When Ac2Pd2Au in Cmmm, orthorhombic is calculated with r2SCAN, the unscreened plasma energy of free electrons is 4.31 eV, the least unscreened plasma energy over polarisations is 4.22 eV, the lowest plasmon is 11.51 eV, the plasmonic quality −ε1/ε2 at 633 nm is 0.15, the sunlight absorbed by an opaque piece is 44 % and the daylight through a 10 nm film is 37 %.

When CuCo3Pd2Se8 in R3m, rhombohedral is calculated with r2SCAN, the unscreened plasma energy of free electrons is 2.60 eV, the least unscreened plasma energy over polarisations is 2.47 eV, the lowest plasmon is 20.22 eV, the sunlight absorbed by an opaque piece is 50 %, the daylight through a 10 nm film is 27 % and the width of hyperbolic range is 0.00 eV.

When orthorhombic cordierite Mg2Al4Si5O18 is calculated with r2SCAN, the field gradient Vzz (Mg) is 1.07 ×10²¹ V/m², the field gradient's asymmetry (Mg) is 0.36, the quadrupole coupling size (Mg) is 5.14 MHz and the highest NQR line (Mg) is 1.50 MHz.

We ran r2SCAN on Pd2Ge in I4/mmm, tetragonal and found that its interband ε2 (0.5 eV) is 29, its interband ε2 (0.75 eV) is 17, its interband ε2 (1 eV) is 19, its interband ε2 (1.25 eV) is 17, its interband ε2 (1.5 eV) is 14 and its interband ε2 (2 eV) is 12.

When Ag2Cu3 in C2/m, monoclinic is calculated with MACE-MPA-0 (machine-learned potential), the lowest optical phonon at the zone centre (negative if imaginary) is 97.80 cm⁻¹.

When Co2BPSe6 in P-31m, trigonal is calculated with r²SCAN+rVV10, the density is 5.93 g/cm³, the energy above competing phases is 123 meV/atom, the cohesive energy is 3.80 eV/atom and the states at Fermi level is 0.10 per eV per atom.

We ran r²SCAN+rVV10 on Cs3Hg2MnCl9 in P-3m1, trigonal and found that its shear modulus is 16 GPa and its Young's modulus is 42 GPa.

We ran PBEsol on In2SeS in P4/nmm, tetragonal (SL with (m, n) = (4, 4)) (remark: doubtful: the k-mesh, or the interpolation on it, may be too coarse) and found that its density of states within about 0.4 eV of the Fermi level is 0.415 states/eV per atom.

We ran r²SCAN+U on Ca2MnO3(PO4) in Cm, monoclinic and found that its elastic constant (C11) is 104 GPa, its elastic constant (C12) is 46.6 GPa, its elastic constant (C13) is 60.0 GPa, its elastic constant (C22) is 119 GPa, its elastic constant (C23) is 72.2 GPa and its elastic constant (C33) is 121 GPa.

We ran r²SCAN+rVV10 on Au3SeF in P3m1 and found that its volume is 27 Å³ per atom.

When TaPd7 in Fm-3m, cubic is calculated with PBEsol+DMFT, the largest lasting moment of a d shell in the paramagnet is 0.052 μB, the largest instantaneous moment of a d shell is 0.719 μB and the mass enhancement of the quasiparticles is 1.065.

We ran r2SCAN on Ba2PtAu3 in Pmm2 and found that its mean interband ε2 from 800 to 2500 nm is 9.4.

We ran r2SCAN on SiC3O8 in C2 and found that its electron effective mass is 0.73 electron masses.

We ran r2SCAN on Ba3MgTaNbO9 in P3m1 (remark: signs depend on the cell's orientation) and found that its Pockels coefficient (r51) is 1.96 pm/V, its Pockels coefficient (r22) is 1.27 pm/V, its Pockels coefficient (r13) is 0.95 pm/V and its Pockels coefficient (r33) is 0.75 pm/V.

When carbon dioxide in P2_1, monoclinic is calculated with HSE06, the theoretical least direct gap is 7.31 eV.

When CaInSnBi in Pmmm is calculated with r²SCAN+rVV10, the elastic constant (C11) is 53.0 GPa, the elastic constant (C12) is 40.2 GPa, the elastic constant (C13) is 41.4 GPa, the elastic constant (C22) is 65.2 GPa, the elastic constant (C23) is 40.4 GPa and the elastic constant (C33) is 54.7 GPa.

When electrons in the conduction band of SrAl2SiO3N2 in P2_12_12_1, orthorhombic is calculated with r²SCAN+SOC, the Seebeck coefficient at 300 K (doping 1e+18 per cm³) is -374 μV/K, the Seebeck coefficient at 300 K (doping 1e+19 per cm³) is -187 μV/K and the Seebeck coefficient at 300 K (doping 1e+20 per cm³) is -55 μV/K.

When Sm3HoO6 in R-3, rhombohedral is calculated with r2SCAN, the volume is 16 Å³ per atom.

We ran r²SCAN+rVV10 on SrTe2 in I4/mcm, tetragonal and found that its rms displacement along one axis at 298 K (Sr) is 0.114 Å and its rms displacement along one axis at 298 K (Te) is 0.115 Å.

We ran r2SCAN on BaDy2CoO5 in Immm, orthorhombic and found that its mean field temperature without 4f moments is 331 K, its Curie Weiss temperature without 4f moments is -323 K, its magnon bandwidth is 60 meV, its fastest magnon speed is 34 km/s and its slowest magnon speed is 0.50 km/s.

When Mg2Au9Zn3 in C222, orthorhombic is calculated with r2SCAN, the mean Bader charge (Mg) is 1.64 e, the mean Bader charge (Au) is -0.57 e and the mean Bader charge (Zn) is 0.62 e.

We ran r²SCAN with HSE06 band edges on an oxygen vacancy (V_O) in gallium monoxide in P4_12_12, tetragonal (in the growth regime where the defect forms most readily) and found that its formation energy with Fermi level at valence band top (charge -4) is 19.30 eV.

We ran r2SCAN on CuPdF4 in P2_1/c, monoclinic and found that its elastic constant (C46) is -8.6 GPa.

We ran r²SCAN+SOC on CaCuBi in P6_3/mmc, hexagonal (remark: The undoped crystal's own electrons and holes change the coefficient by 10 μV/K or more up to 10²⁰ per cm³ at 300 K, up to 10²⁰ at 600 K and up to 10²⁰ at 900 K, and the second set's often at heavier doping and lower temperature too. Those values, of which some even have their sign reversed, hang on the overlap, and on giving electrons and holes the same relaxation time. r2SCAN can close a real gap) and found that its undoped conductivity over relaxation time (300 K) is 22 ×10¹⁸ per Ω m s, its undoped conductivity over relaxation time (600 K) is 24 ×10¹⁸ per Ω m s and its undoped conductivity over relaxation time (900 K) is 28 ×10¹⁸ per Ω m s.